Simulation summary

La2Te2HF (P-6m2) by rSCAN => conventional cell volume (Z = 1) 141.8 Å³, volume per atom 23.63 Å³
Zn2HgS2Te (P3m1) by DFT (r2SCAN) => cell volume V (Z = 2) 293.3 Å³, volume per atom 24.44 Å³
B1 SrO by MACE-MPA-0 (machine-learned potential) => cell volume V (8 atoms) 140.4 Å³, volume per atom 17.55 Å³
Cu4O5 (C2/c) by r²SCAN+U => conventional cell volume 365.4 Å³, number of formula units Z 4